Simulation summary

According to r2SCAN meta-GGA, Y5Fe2Ag2 (Cmce) has a mean Bader charge on yttrium atoms of 1.41 e, a mean Bader charge on iron atoms of -1.86 e and a mean Bader charge on silver atoms of -1.67 e.